According to GGA-PBEsol, CaZnO2 (Pmmn) (biaxial ε∥ = +1.2%, (001) plane) has a longest Zn bond length in the first coordination shell of 2.359 Å and a (001) out-of-plane strain of -0.761 %.